TbErCu2O4 (space group P-3m1) was studied in DFT-r2SCAN, where its unit cell volume (Z = 1) equals 121.4 Å³.
Within MACE-MPA-0 (machine-learned potential), Sr4MgO5 (space group I4/mmm) is found to have a volume of the conventional unit cell (20 atoms) of 327.0 Å³.
CaCo2N2 (space group I4/mcm) was studied in DFT-PBEsol, where its unit cell volume equals 270.4 Å³, its number of atoms in the cell equals 20 and its volume per atom equals 13.52 Å³.
HfGe3O8 (space group C2/m) was studied in DFT (LDA), where its unit cell volume (24 atoms) equals 238.0 Å³.
TaAl3 (space group Pm-3m) was studied in DFT-HSE06, where its unit-cell volume equals 62.63 Å³, its number of atoms in the cell equals 4 and its volume per atom equals 15.66 Å³.
AgIn2PSe2 (space group I-4m2) was studied in DFT-PBEsol, where its conventional cell volume (12 atoms) equals 320.1 Å³.
AgCuIn4 (space group Cmme) was studied in DFT-PBEsol, where its unit cell volume (Z = 4) equals 490.2 Å³ and its volume per atom equals 20.43 Å³.
CoNiSi4 (space group R-3m) was studied in GFN1-xTB (tight binding), where its cell volume V (hexagonal axes, Z = 6) equals 511.6 Å³.
Within DFT-r2SCAN, LiN (space group Pmmm) is found to have a unit cell volume (Z = 6) of 112.0 Å³.
Within DFT-HSE06, Ga5AlP4Sb2 (space group Pmm2) is found to have a unit cell volume of 275.9 Å³ and a number of atoms in the cell of 12.
RbCd7Tl3In3Sb13 (space group R3m) was studied in r2SCAN+rVV10, where its cell volume V (hexagonal axes, 81 atoms) equals 2654 Å³.
Within r2SCAN+D4, tetradymite-type Hf2PTe2 is found to have a unit cell volume (hexagonal axes) of 375.6 Å³, a number of formula units Z of 3 and a volume per atom of 25.04 Å³.
Within DFT-r2SCAN, NbVSe5 (space group Pnma) is found to have a cell volume V (28 atoms) of 919.5 Å³.
Within DFT-r2SCAN, KMgSb (space group P4/nmm) is found to have a volume of the unit cell (Z = 2) of 191.8 Å³.
Within HISS, Cd6HfO8 (space group Fm-3m) is found to have a cell volume V (Z = 4) of 816.1 Å³ and a volume per atom of 13.60 Å³.
Within r2SCAN-L, Ag2TlGaSSe3 (space group P1) is found to have a unit cell volume (8 atoms) of 210.7 Å³.
Within DFT (LDA), Heusler ScNi2Sn is found to have a unit cell volume of 226.9 Å³ and a number of formula units Z of 4.
ScBiO2Te (space group I4mm) was studied in PET-OMAD-S (machine-learned potential), where its cell volume equals 177.3 Å³, its number of formula units Z equals 2 and its volume per atom equals 17.73 Å³.
Bi2WO6 (space group Aea2) was studied in DFT-r2SCAN, where its conventional cell volume equals 502.2 Å³ and its number of formula units Z equals 4.
Within PET-OMAD-S (machine-learned potential), PtAg (space group P4/mmm) is found to have a cell volume V of 31.31 Å³ and a number of formula units Z of 1.
Within AM05, WAlN2 (space group P3m1) is found to have a unit cell volume of 44.00 Å³ and a number of formula units Z of 1.
C13H21BrMgO (space group P-1) was studied in r2SCAN+rVV10, where its unit cell volume (Z = 2) equals 686.7 Å³ and its volume per atom equals 9.280 Å³.
SnSSe (space group C2/m) was studied in PBE+D3(BJ), where its volume of the conventional unit cell equals 290.4 Å³ and its number of atoms in the cell equals 12.
marcasite-type FeSe2 (space group Pnnm) was studied in r2SCAN+SOC, where its conventional cell volume equals 98.75 Å³, its number of atoms in the cell equals 6 and its volume per atom equals 16.46 Å³.